Computed values

Task: estimate the PET-OMAD-S (machine-learned potential) result for antifluorite Be2B (Fm-3m).
Answer: volume of the unit cell (Z = 4) 94.68 Å³